DFT results

* Be3 Hg2 Mg1 S6 in Cm, No. 8: DFT (r2SCAN) volume of the unit cell 455.5 Å³, number of formula units Z 2, volume per atom 18.98 Å³
* Sc5Se4S in I4/m: r2SCAN+rVV10 unit cell volume 393.4 Å³, number of formula units Z 2